First-principles data

- InGaP2 (112) [zincblende (110)] with a lutetium oxide (110) overlayer: r2SCAN+rVV10 with HSE06 band edges valence offset (film less substrate) -2.16 eV, conduction offset (film less substrate) 1.78 eV
- magnesium selenide (100) with a gadolinium indate (10-10) overlayer: r2SCAN+rVV10 with HSE06 band edges (remark: 4f levels left out) valence offset (film less substrate) -2.03 eV, conduction offset (film less substrate) -1.03 eV
- neodymium oxychloride (001) with a Gd3BiO3 (100) overlayer: r2SCAN+rVV10 with HSE06 band edges (remark: 4f levels left out) valence offset (film less substrate) 5.36 eV, conduction offset (film less substrate) 0.0422 eV
- tungsten diselenide (0001) with a Ba3Nb2O8 (0001) overlayer: r2SCAN+rVV10 with HSE06 band edges valence offset (film less substrate) -0.535 eV, conduction offset (film less substrate) 4.24 eV
- R3m MoS2(0001) on I-42d ZnSiAs2(101): r2SCAN+rVV10 with HSE06 band edges valence offset (film less substrate) -0.415 eV, conduction offset (film less substrate) -0.698 eV
- cubic lanthanum aluminate (110) with an indium monosulfide (100) overlayer: r2SCAN+rVV10 with HSE06 band edges valence offset (film less substrate) 0.41 eV, conduction offset (film less substrate) -2.57 eV
- magnesium tetraboride (100) with a magnesium telluride (10-10) overlayer: r2SCAN+rVV10 with HSE06 band edges valence offset (film less substrate) -1.49 eV, conduction offset (film less substrate) 0.947 eV
- aluminum arsenide (110) with a rubidium hexachlorostannate (110) overlayer: r2SCAN+rVV10 with HSE06 band edges valence offset (film less substrate) -2.77 eV, conduction offset (film less substrate) -0.978 eV
- lanthanum vanadate (010) with a rhombohedral indium monoselenide (0001) overlayer: r2SCAN+rVV10 with HSE06 band edges valence offset (film less substrate) 2.56 eV, conduction offset (film less substrate) -1.43 eV
- distrontium silicide (100) with a Sr3SiO (010) overlayer: r2SCAN+rVV10 with HSE06 band edges valence offset (film less substrate) 0.610 eV, conduction offset (film less substrate) 0.502 eV
- I-42d ZnSnP2(110) on F-43m AlP(110): r2SCAN+rVV10 with HSE06 band edges (remark: not checked against measurements) valence offset (film less substrate) 0.77 eV, conduction offset (film less substrate) 0.22 eV
- tantalum pentoxide (100) with a tin dioxide (101) overlayer: r2SCAN+rVV10 with HSE06 band edges valence offset (film less substrate) -0.07 eV, conduction offset (film less substrate) -1.91 eV
- beryllium oxide (10-10) with a strontium oxide (100) overlayer: r2SCAN+rVV10 with HSE06 band edges valence offset (film less substrate) 1.35 eV, conduction offset (film less substrate) -3.47 eV
- BaMg2P2 (10-11) with an indium nitride (11-20) overlayer: r2SCAN+rVV10 with HSE06 band edges valence offset (film less substrate) -0.44 eV, conduction offset (film less substrate) -1.51 eV
- thallium monoselenide (110) with a SrMg2As2 (0001) overlayer: r2SCAN+rVV10 with HSE06 band edges valence offset (film less substrate) 0.15 eV, conduction offset (film less substrate) 1.49 eV
- RbErS2 (10-11) with a La4O4Se3 (110) overlayer: r2SCAN+rVV10 with HSE06 band edges (remark: 4f levels left out) valence offset (film less substrate) 0.467 eV, conduction offset (film less substrate) -0.467 eV
- barium stannate (110) with a RbO (001) overlayer: r2SCAN+rVV10 with HSE06 band edges valence offset (film less substrate) 2.40 eV, conduction offset (film less substrate) 3.31 eV
- P42/mnm MgF2(101) on P63/mmc WSe2(0001): r2SCAN+rVV10 with HSE06 band edges valence offset (film less substrate) -5.31 eV, conduction offset (film less substrate) 2.91 eV
- Cu3VS4 (110) with a hexagonal molybdenum disulfide (0001) overlayer: r2SCAN+rVV10 with HSE06 band edges valence offset (film less substrate) -0.45 eV, conduction offset (film less substrate) -1.01 eV
- aluminum nitride (10-10) with a magnesium fluoride (110) overlayer: r2SCAN+rVV10 with HSE06 band edges valence offset (film less substrate) -4.07 eV, conduction offset (film less substrate) -0.0801 eV
- hexagonal cadmium sulfide (11-20) with a rubidium bromide (100) overlayer: r2SCAN+rVV10 with HSE06 band edges valence offset (film less substrate) -1.79 eV, conduction offset (film less substrate) 1.38 eV
- F-43m BeS(110) on Pnma SrZrO3(001): r2SCAN+rVV10 with HSE06 band edges valence offset (film less substrate) 2.60 eV, conduction offset (film less substrate) 1.37 eV
- strontium orthovanadate (0001) with an indium antimonide (111)A overlayer: r2SCAN+rVV10 with HSE06 band edges valence offset (film less substrate) 3.27 eV, conduction offset (film less substrate) -1.87 eV
- cubic germanium telluride (110) with a rhombohedral lanthanum aluminate (11-20) overlayer: r2SCAN+rVV10 with HSE06 band edges valence offset (film less substrate) -3.25 eV, conduction offset (film less substrate) 1.71 eV
- indium germanate (010) with a RbNdS2 (0001) overlayer: r2SCAN+rVV10 with HSE06 band edges (remark: 4f levels left out) valence offset (film less substrate) 2.52 eV, conduction offset (film less substrate) 1.72 eV
- zinc telluride (110) with a zinc tin antimonide (110) overlayer: r2SCAN+rVV10 with dielectric-dependent hybrid r2SCAN band edges (remark: not checked against measurements) valence offset (film less substrate) 0.95 eV, conduction offset (film less substrate) -1.03 eV
- barium oxide (100) with a Ga2AsP (001) [zincblende (100)] overlayer: r2SCAN+rVV10 with HSE06 band edges valence offset (film less substrate) 2.06 eV, conduction offset (film less substrate) 0.591 eV
- sodium antimonide (0001) with a barium oxide (100) overlayer: r2SCAN+rVV10 with HSE06 band edges valence offset (film less substrate) -1.65 eV, conduction offset (film less substrate) 0.68 eV
- silicon (111) with an iron(II) fluoride (001) overlayer: r2SCAN+rVV10 with HSE06 band edges valence offset (film less substrate) -1.55 eV, conduction offset (film less substrate) 1.04 eV
- bismuth niobate (010) with a zinc germanium nitride (010) overlayer: r2SCAN+rVV10 with HSE06 band edges valence offset (film less substrate) 1.38 eV, conduction offset (film less substrate) 0.505 eV
- orthorhombic strontium zirconate (010) with a silicon diselenide (010) overlayer: r2SCAN+rVV10 with HSE06 band edges valence offset (film less substrate) -0.176 eV, conduction offset (film less substrate) -2.82 eV
- F-43m ZnTe(110) on Pm-3m CsPbCl3(100): r2SCAN+rVV10 with HSE06 band edges valence offset (film less substrate) 0.522 eV, conduction offset (film less substrate) 1.00 eV